Formula  Space group  Method  Result
Y<sub>4</sub>SnSb<sub>3</sub>  Pm-3m  r2SCAN+rVV10  occupied Sb 5s band centre relative to E<sub>F</sub> -8.81 eV; Sb 5p orbital occupancy per atom 3.9; occupied Sb 5p band centre relative to E<sub>F</sub> -1.94 eV
Y<sub>7</sub>GeS<sub>5</sub>  Cmcm  r2SCAN  occupied S 3p band centre relative to E<sub>F</sub> -5.39 eV
La<sub>6</sub>GeP<sub>2</sub>S<sub>3</sub>  C2/m  r2SCAN+rVV10  occupied Ge 4p band centre relative to E<sub>F</sub> -1.23 eV; P 3p orbital occupancy per atom 3.8; occupied P 3p band centre relative to E<sub>F</sub> -2.49 eV; S 3p orbital occupancy per atom 4.6; occupied S 3p band centre relative to E<sub>F</sub> -4.26 eV
Sn<sub>4</sub>Te<sub>3</sub>Se  P2/c  r2SCAN+rVV10  occupied Te 5p band centre relative to E<sub>F</sub> -3.39 eV; Se 4p orbital occupancy per atom 4.5; occupied Se 4p band centre relative to E<sub>F</sub> -3.62 eV
Sn<sub>4</sub>SbAsTe<sub>2</sub>  P2/m  r2SCAN+rVV10  occupied Te 5s band centre relative to E<sub>F</sub> -11.44 eV; Te 5p orbital occupancy per atom 4.2; occupied Te 5p band centre relative to E<sub>F</sub> -3.03 eV
Ag<sub>5</sub>PTe<sub>2</sub>S<sub>4</sub>  Amm2  r2SCAN  occupied Te 5p band centre relative to E<sub>F</sub> -2.74 eV; S 3p orbital occupancy per atom 4.7; occupied S 3p band centre relative to E<sub>F</sub> -3.93 eV
PuIBr  C2/m  r2SCAN+rVV10  occupied Br 4p band centre relative to E<sub>F</sub> -5.08 eV
EuAg<sub>2</sub>InS<sub>4</sub>  I-42m  r2SCAN  occupied In 5s band centre relative to E<sub>F</sub> -7.03 eV; In 5p orbital occupancy per atom 1.6; S 3p orbital occupancy per atom 4.8; occupied S 3p band centre relative to E<sub>F</sub> -3.21 eV
Y<sub>2</sub>SiAs  Cmcm  r2SCAN  occupied As 4p band centre relative to E<sub>F</sub> -2.72 eV
Y4Bi3Se  Cmmm  r2SCAN+rVV10  occupied Se 4p band centre relative to E<sub>F</sub> -4.81 eV
YScSb2  P4/mmm  r2SCAN+rVV10  occupied Sb 5p band centre relative to E<sub>F</sub> -2.37 eV
RbNiUS<sub>4</sub>  P2<sub>1</sub>/m  r2SCAN  occupied U 5f band centre relative to E<sub>F</sub> -0.94 eV; S 3p orbital occupancy per atom 4.5; occupied S 3p band centre relative to E<sub>F</sub> -3.00 eV